V$_2$NbNi (No. 123)
functional: DFT-r2SCAN
wavenumber of the lowest-lying optical phonon at the Brillouin zone centre (negative if imaginary): 124.8 cm^-1

ZnS (R3m), +4.5% biaxial strain in the (0001) plane, other dimensions held
functional: Stillinger-Weber (force field)
wavenumber of the lowest-lying optical phonon at the Brillouin zone centre (negative if imaginary): 54.68 cm^-1

K$_2$AgTlI$_4$ (No. 10)
functional: DFT-r2SCAN
wavenumber of the lowest-lying optical phonon at the Brillouin zone centre (negative if imaginary): -32.20 cm^-1
average high-frequency dielectric constant: 3.789
long-wavelength index of refraction (isotropic average): 1.947

MgAgAs (No. 129), on the lattice of MgAgSb
functional: DFT-PBEsol
wavenumber of the lowest-lying optical phonon at the Brillouin zone centre (negative if imaginary): 35.96 cm^-1

B$_3$AlP$_3$As (No. 38), at 3 GPa
functional: DFT-r2SCAN
wavenumber of the lowest-lying optical phonon at the Brillouin zone centre (negative if imaginary): 74.78 cm^-1

ordered Zr$_{0.75}$Hf$_{0.25}$Zn (No. 123)
functional: DFT-PBEsol
wavenumber of the lowest-lying optical phonon at the Brillouin zone centre (negative if imaginary): 70.02 cm^-1

BeLiAgGeS4 (I-4, No. 82)
functional: DFT-r2SCAN
wavenumber of the lowest-lying optical phonon at the Brillouin zone centre (negative if imaginary): 68.81 cm^-1

Ca$_2$OTe (No. 129)
functional: r2SCAN+D4
wavenumber of the lowest-lying optical phonon at the Brillouin zone centre (negative if imaginary): 61.36 cm^-1
average high-frequency dielectric constant: 5.136
long-wavelength index of refraction (isotropic average): 2.266

NbAs (No. 109), +2% biaxial strain in the (110) plane, other dimensions held
functional: DFT-r2SCAN
wavenumber of the lowest-lying optical phonon at the Brillouin zone centre (negative if imaginary): 140.8 cm^-1

TiPtSi (No. 216)
functional: DFT-r2SCAN
wavenumber of the lowest-lying optical phonon at the Brillouin zone centre (negative if imaginary): 256.7 cm^-1
lattice thermal conductivity (κ$_{xx}$ + κ$_{yy}$ + κ$_{zz}$)/3 at 300 K: 29.51 W/m·K
κ$_l$,avg (300 K, no isotope scattering): 30.94 W/m·K

rock-salt TiC, +1.5% uniaxial strain along [001], other dimensions held
functional: MEAM (force field)
wavenumber of the lowest-lying optical phonon at the Brillouin zone centre (negative if imaginary): 671.6 cm^-1

In$_3$TePS (No. 156)
functional: DFT-PBEsol
wavenumber of the lowest-lying optical phonon at the Brillouin zone centre (negative if imaginary): 62.29 cm^-1
300 K lattice-scattering resistivity in the basal plane: 19.37 μΩ·cm
ρ$_c$ (phonon-limited, 300 K): 20.12 μΩ·cm
electron-phonon coupling strength λ: 0.526
300 K electron mean free path: 8.051 nm

TaTi5C3N3 (P4mm)
functional: PET-MAD-S 1.6 (machine-learned potential)
wavenumber of the lowest-lying optical phonon at the Brillouin zone centre (negative if imaginary): 97.75 cm^-1

quartz-type AlAsO$_4$, +0.75% biaxial strain in the (0001) plane
functional: DFT-PBEsol
wavenumber of the lowest-lying optical phonon at the Brillouin zone centre (negative if imaginary): 45.79 cm^-1

W$_2$SO$_5$ (No. 99), +1% biaxial strain in the (110) plane
functional: DFT-HSE06
remark: doubtful: two programs disagree under PBEsol
wavenumber of the lowest-lying optical phonon at the Brillouin zone centre (negative if imaginary): -93.11 cm^-1

Zr2Rh3Si (R-3m)
functional: PET-OMat-S (machine-learned potential)
wavenumber of the lowest-lying optical phonon at the Brillouin zone centre (negative if imaginary): -29.57 cm^-1

ordered MgSn$_{0.5}$Ge$_{0.5}$N$_2$ (No. 31), -1.5% uniaxial strain along [100], other dimensions held
functional: DFT-r2SCAN
wavenumber of the lowest-lying optical phonon at the Brillouin zone centre (negative if imaginary): 104.7 cm^-1
average high-frequency dielectric constant: 5.057
long-wavelength index of refraction (isotropic average): 2.249

LaCu$_4$Pd (No. 216)
functional: DFT-PBEsol
wavenumber of the lowest-lying optical phonon at the Brillouin zone centre (negative if imaginary): 89.64 cm^-1
electron-phonon coupling strength λ: 0.402
300 K electron mean free path: 5.432 nm

ordered Mg$_{0.5}$Zn$_{0.5}$O (No. 187), +0.8% uniaxial strain along [1-100]
functional: DFT-PBEsol
wavenumber of the lowest-lying optical phonon at the Brillouin zone centre (negative if imaginary): 196.6 cm^-1
lattice thermal conductivity (κ$_{xx}$ + κ$_{yy}$ + κ$_{zz}$)/3 at 300 K: 25.62 W/m·K
in-plane (⊥ c) lattice thermal conductivity at 300 K: 22.01 W/m·K
c-axis κ$_{lat}$ at 300 K: 32.84 W/m·K
κ$_l$,avg (300 K, no isotope scattering): 26.60 W/m·K

Mg2Zr2Zn (I4/mmm)
functional: MACE-MPA-0 (machine-learned potential)
wavenumber of the lowest-lying optical phonon at the Brillouin zone centre (negative if imaginary): 86.18 cm^-1

Al$_6$AsSb$_5$ (No. 25)
functional: PET-MAD-S 1.6 (machine-learned potential)
wavenumber of the lowest-lying optical phonon at the Brillouin zone centre (negative if imaginary): 47.44 cm^-1
lattice thermal conductivity (κ$_{xx}$ + κ$_{yy}$ + κ$_{zz}$)/3 at 300 K: 28.12 W/m·K
κ$_l$,avg (300 K, no isotope scattering): 28.69 W/m·K